HSE06+D3 gives a freestanding sheet of SbAsTe$_3$ (No. 62) (3 layers) a cleavage energy of 0.30 J m⁻².